Simulation summary

[r²SCAN with HSE06 band edges] S4Y2Zn (Pnma, No. 62), S self-interstitial (remark: further charges may be stable): transition level ε(4+/2+) measured from the VBM = 0.21 eV, transition level ε(4+/2+) measured down from the CBM = 3.17 eV, transition level ε(2+/0) measured from the VBM = 0.47 eV, transition level ε(2+/0) measured down from the CBM = 2.91 eV, transition level ε(0/2−) measured from the VBM = 2.17 eV, transition level ε(0/2−) measured down from the CBM = 1.21 eV
[r²SCAN+rVV10] S5Ta (P21/m, No. 11): elastic modulus c44 = 3.2 GPa, elastic modulus c55 = 12.4 GPa, elastic modulus c66 = 36.0 GPa, elastic modulus c15 = -0.7 GPa, elastic modulus c25 = 0.5 GPa, elastic modulus c35 = 0.0 GPa
[HSE03] BiGaO3 (P21/c, No. 14), Zn dopant on a Ga site, 1 in 8: calculated widest DOS gap near the Fermi level EF = 2.997 eV, calculated HOMO-LUMO gap = 1.060 eV, net spin magnetisation per cell = 1 μB, largest single-site spin moment (m_max) = 0.216 μB
[DFT (r2SCAN)] CoGaZn (P4/nmm, No. 129): heat of formation = -0.03 eV atom⁻¹
[hybrid DFT (HSE06)] HfSiO4 glass, Ta dopant on a Hf site, mean over sites (remark: this method missed its lab check; a learned potential made the glass; only 3 of 6 sites gave a value): +1 → 0 charge transition level above the valence band top, atoms fixed in the relaxed structure of charge state +1 = 5.47 eV, +1 → 0 charge transition level below the conduction band bottom, atoms fixed in the relaxed structure of charge state +1 = 0.47 eV
[DFT (r2SCAN)] F10Sn3Zr (Cmcm, No. 63): mean Bader atomic volume of zirconium = 9.4 Å3, mean Bader atomic volume of tin = 20.6 Å3, mean Bader atomic volume of fluorine = 13.7 Å3
[DFT (r2SCAN)] AuGa4Rh5 (R-3m, No. 166): elastic shear modulus = 65 GPa, Young's modulus = 176 GPa
[rev-vdW-DF2] Sn2SeTe (Pmn21) (remark: doubtful: the gap is so narrow that the bands may be inverted): electron band mass = 0.19 m₀
[r²SCAN+rVV10] rhombohedral Bi4Se3(0001)/cubic TmAu(111): work of separation = 2.53 J/m², shortest nearest-neighbor distance across the interface = 2.71 Å, contact potential difference (CPD) = 2.36 eV
[DFT (r2SCAN)] CsMgAlF6 (Imma): energy separation ΔE to the next valence band = 0.00 eV
[r²SCAN+rVV10 shifted to the HSE06 gap] Br2Cl2Pa (Cmmm, No. 65): n∞ = 1.87, ε∞ = 3.51, refractive index at 589 nm = 1.94, birefringence Δn at long wavelengths = 0.197, 589 nm birefringence = 0.280, Abbe number (νd) = 14
[r²SCAN+rVV10] Au2F8Sn (P-1, No. 2), at 300 K: κL = 1.7 W/m-K, kL (no isotope scattering) = 1.7 W/m-K, lattice thermal conductivity at a crystallite size of 100 nm = 1.5 W/m-K, thermal diffusivity due to phonons = 0.68 mm²/s, CV = 2.45 MJ/(m³ K), heat-capacity-weighted relative anharmonic linewidth (% of phonon frequency) = 3.6
[r²SCAN shifted to the HSE06 gap] F6KNaPu (P-31c, No. 163): index of refraction at 589 nm for light polarized perpendicular to the c-axis = 1.43, refractive index nc at 589 nm = 1.40
[DFT (r2SCAN)] LaMg3Pd (P21/m, No. 11): number of 5d electrons per lanthanum atom in filled states = 2.7, lanthanum 5d band centre (filled states only, Fermi level at zero) = -1.89 eV, number of 4f electrons per lanthanum atom in filled states = 0.2, lanthanum 4f band centre (filled states only, Fermi level at zero) = -1.67 eV, number of 4d electrons per palladium atom in filled states = 9.4, palladium 4d band centre (filled states only, Fermi level at zero) = -3.39 eV
[hybrid DFT (HSE06)] Al2S4Sr (Cccm, No. 66): ε∞ = 4.16, refractive index (RI) = 2.04, linear birefringence = 0.103, sub-gap reflectivity R = 0.117, electronic polarizability = 20.3 Å³ per formula unit
[DFT (r2SCAN)] Ge2LaRh (Cmcm, No. 63): phonon energy at which the cumulative resistivity at 77 K reaches 50% of its total = 11 meV